First-principles data

Compound & Symmetry & System & Theory & Remark & Surface energy [J/m2] \\
\hline
Bi2Pd(SeO3)4 & P21/c & (100) surface, ending in O over BiO & DFT-r2SCAN & - & 0.44 \\
Y$_2$Hf$_2$N$_3$ & No. 12 & (001) surface plane, 10.9 Å film & DFT-HSE06 & doubtful: it includes the strain energy of another functional's geometry & 1.78 \\